Computed values

With EAM (force field), we obtain for Fe3Co2 (I4/mmm, no. 139) a volume of the conventional unit cell (Z = 2) of 114.3 Å³.
With r2SCAN, we obtain for WRh31 (Pm-3m) a cell volume V (Z = 1) of 440.6 Å³.